DFT results

r2SCAN+rVV10 gives rubidium tin telluride (Rb2SnTe5) (I4/mcm) an E_hull of 0.0 meV atom⁻¹, an E_coh per atom of 2.87 eV atom⁻¹, a ρ of 5.28 g/cc and a formation energy with SOC of -0.656 eV atom⁻¹. In the lab, Rb2SnTe5 (tetragonal) shows a density of 5.31 g/cm³ (X-ray density).
r2SCAN gives Mg2Re2Te5 (R-3) a formation energy from the elements of -0.4 eV atom⁻¹.
r2SCAN gives a self-localized electron in ordered Ga0.75Al0.25P (I-42m) (remark: no self-trapped carrier was found) a polaron self-trapping energy of 0.00 eV.
r2SCAN+rVV10 gives copper mercury indium sulfide (Cu2HgIn2S5) (C222_1) a net magnetization of 0.0 μB/atom.
HSE06 gives C on As's site next to a vacancy of Ga in zinc-blende GaAs (F-43m) (remark: C_As–v_Ga(0) can rearrange into a lower defect; the host may rearrange around C_As–v_Ga(0); C_As–v_Ga can rearrange into a lower defect; v_Ga can rearrange into a lower defect) a complex binding energy for (C_As–Vac_Ga)^{×} from C_As′ + Vac_Ga^{×} + h⁺ (energy cost of separating the pair) of 0.08 eV.
r2SCAN predicts that calcium cobalt tin germanide (CaCo4Sn4Ge2) (I-42m) has a B0 of 115 GPa.
HSE06 + SOC predicts that mobile electrons in magnesium palladium oxide (Mg6PdO8) (Fm-3m) has a thermopower at room temperature for a doping level of 1e+18 cm⁻³ of -561 μV/K, a thermopower at room temperature for a doping level of 1e+19 cm⁻³ of -364 μV/K, a thermopower at room temperature for a doping level of 1e+20 cm⁻³ of -178 μV/K and a thermopower at room temperature for a doping level of 1e+21 cm⁻³ of -52 μV/K.
r2SCAN predicts that the Ca-In-Ga compound CaInGa6 (Pmm2) has a second-order elastic constant C44 of 11.7 GPa, a second-order elastic constant C55 of 30.2 GPa and a second-order elastic constant C66 of 10.3 GPa.
r2SCAN+U gives CeCm3(PO4)4 (Cm) an average Bader volume per Ce atom of 16.8 Å³, an average QTAIM atomic volume of Cm of 16.4 Å³, an average Bader volume per P atom of 2.8 Å³ and an average Bader volume per O atom of 14.8 Å³.
r2SCAN + SOC gives mobile holes (h⁺) in AlSiP (P3m1) a thermopower at 600 K for a doping level of 1e+18 cm⁻³ of 619 μV/K, a thermopower at 600 K for a doping level of 1e+19 cm⁻³ of 421 μV/K, a thermopower at 600 K for a doping level of 1e+20 cm⁻³ of 231 μV/K and a thermopower at 600 K for a doping level of 1e+21 cm⁻³ of 83 μV/K.
r2SCAN+rVV10 gives rhombohedral YOF(01-12) deposited on cubic Si(111), lattice match 2 a shortest interatomic distance across the interface of 1.69 Å.
rMS-RPBEl gives PbV2O6 (P-31m) (remark: doubtful) a CBM effective mass of 1.86 m0.
r2SCAN+U gives BiCo2BP2O10 (P2_1/m) a second-order elastic constant C11 of 182 GPa, a second-order elastic constant C12 of 70.5 GPa, a second-order elastic constant C13 of 73.4 GPa, a second-order elastic constant C22 of 236 GPa, a second-order elastic constant C23 of 77.2 GPa and a second-order elastic constant C33 of 196 GPa.
PBEsol predicts that LiIrSe2 (R-3m) (on the lattice of LiIrS2) has a lowest zone-center optical phonon frequency (negative if imaginary) of 170.5 1/cm.
r2SCAN gives the La-Pt-Al compound LaPt2Al3 (P6/mmm) a R(450 nm) of 49 %, a R(550 nm) of 51 %, a R(633 nm) of 57 % and a R(650 nm) of 58 %.
r2SCAN shifted to the HSE06 gap gives BaMo2O4(PO4)2 (P2_1/c) an index of refraction at 4° to the a-axis for a wavelength of 589 nm of 1.89, an index of refraction along b at a wavelength of 589 nm of 1.95 and a refractive index at 589 nm for light polarized nearly perpendicular to the ab plane of 2.04.
r2SCAN gives the Sr-Ca-Cu compound Sr2CaCu (Cmcm) a mean atoms-in-molecules (AIM) charge on Sr of 0.97 e, a mean atoms-in-molecules (AIM) charge on Ca of 0.47 e and a mean atoms-in-molecules (AIM) charge on Cu of -2.42 e.
r2SCAN predicts that the La-Co-In compound La6Co3In (P2_1/m) has a Drude plasma frequency of 1.59 eV, a Fermi-surface rms average of vF of 2.02 ×10⁵ m/s, an interconnect figure of merit ρλ of 44.2 ×10⁻¹⁶ Ω m², a smallest intraband plasma frequency of 1.09 eV, a maximum plasma energy ħω_p of 2.02 eV and a ρλ along the most favorable axis of 32.2 ×10⁻¹⁶ Ω m².
r2SCAN+rVV10 gives Fm-3m SrS(100) on Amm2 BaTiO3(010) an ideal work of separation (W_sep) of 0.757 J m-2, a shortest interatomic distance across the interface of 2.37 Å and an interfacial dipole of -0.522 eV.
r2SCAN+rVV10 predicts that Vac_Se^{×} in mercury tungsten selenide (Hg3W8Se16) (P-3m1) (Se-rich conditions) has a defect formation energy of 3.0 eV.
r2SCAN+U gives strontium manganese tantalum oxide (Sr2MnTaO6) (P2_1/c) (300 K) a 50% thermal conductivity accumulation frequency of 68 1/cm and a 90% thermal conductivity accumulation frequency of 312 1/cm.
HSE06 + SOC predicts that holes in Rh2(SO4)3 (R-3) (remark: The holes are so heavy that they may hop rather than move in bands, which the calculation assumes) has a thermopower at 900 K for a doping level of 1e+18 cm⁻³ of 851 μV/K, a thermopower at 900 K for a doping level of 1e+19 cm⁻³ of 653 μV/K, a thermopower at 900 K for a doping level of 1e+20 cm⁻³ of 454 μV/K and a thermopower at 900 K for a doping level of 1e+21 cm⁻³ of 256 μV/K.
r2SCAN gives Mo6ZnSi (Pm-3) an ε2^inter(3 eV) of 28 and an ε2^inter(5 eV) of 14.
r2SCAN gives Mg2GeSiN4 (Pmn2_1) a CBM effective mass of 0.31 m0.